DFT results

Pb4CdTeSSe3 (space group Pm); PBEsol; mean bond length at the S site for 6-fold coordination: 2.943 Å; mean bond length at the Te site for 6-fold coordination: 3.115 Å